Computed values

With r2SCAN+rVV10, we obtain for Br2Mg3O6Te2 [#12] (remark: elastically unstable) a C46 of -2.9 GPa.

With r2SCAN, we obtain for Li2Mg3O6Pb [#12] an energy above the convex hull of 8 meV per atom, an E_coh of 4.62 eV atom⁻¹, a theoretical density of 5.44 g/cm3 and a formation energy E_f calculated with spin–orbit coupling (SOC) of -2.251 eV atom⁻¹.

With r2SCAN+rVV10, we obtain for a-Te72S12Ge9In7 (remark: a learned potential made the glass; this method failed its lab check; its conductivities tend to be low) a thermal conductivity (Allen-Feldman, 300 K) of 0.131 W m⁻¹ K⁻¹ and a D_th at 300 K of 0.113 mm²/s.

Calculations on O-site F in Ba3Nb2O18P4 [#2] (site 2i at 0.23 0.57 0.6, in the growth that favours it most) with r2SCAN with HSE06 band edges yield an E_form at the VBM (q = +1) of -3.02 eV and an E_form at the VBM (q = 0) of 0.45 eV.

Calculations on GeRuY2 [#38] with r2SCAN yield a CIELAB lightness L* of 80, a CIELAB a* (+ red, − green) of 1, a CIELAB b* of 4 and a CIE 1976 a,b chroma of 4.

With SevenNet-l3i5 (machine-learned potential), we obtain for AgPd5V2 [#139] (remark: not the ground state) a formation energy from the elements of -0.11 eV atom⁻¹.

With r2SCAN+rVV10, we obtain for ordered Mg0.5Zn0.5Se (010) [#26] (ZnSe termination above MgSe) a surface energy per unit area of 0.49 J/m^2.

Calculations on AlAs3CdGe [#5] with r2SCAN+rVV10 yield an atomic volume of 24.2 Å3/atom.

With r2SCAN + SOC, we obtain for electrons in monazite-type CaSO4 [P21/c] a S (600 K, doping 1e+18 cm⁻³) of -501 μV/K, a S (600 K, doping 1e+19 cm⁻³) of -306 μV/K, a S (600 K, doping 1e+20 cm⁻³) of -132 μV/K and a S (600 K, doping 1e+21 cm⁻³) of -50 μV/K.

Calculations on LaCu2In [Pmma] with r2SCAN yield an unscreened plasma frequency of 3.49 eV, an rms band velocity at the Fermi level of 3.60 ×10⁵ m/s, a resistivity–mean free path product (ρλ) of 15.9 ×10⁻¹⁶ Ω m², a minimum plasma frequency of 3.06 eV, a Drude plasma energy (maximum over directions) of 4.08 eV and a resistivity–mean free path product along the best axis of 12.2 ×10⁻¹⁶ Ω m².

Calculations on a-Al2O3-Y2O3-ZrO2 (molar ratio 44.6:33.9:21.4) with r2SCAN+rVV10 (remark: a learned potential made the glass) yield a vibrational specific heat (harmonic, T = 500 K) of 0.669 J g⁻¹ K⁻¹ and a vibrational specific heat (harmonic, T = 600 K) of 0.696 J g⁻¹ K⁻¹.

Calculations on ordered W0.5Mo0.5O2 [#65] with r2SCAN+U yield a maximum local magnetic moment of 1.74 μB, a magnetization of 0.66 T and an energy change from FM to the most stable non-FM ordering of 18 meV per magnetic atom.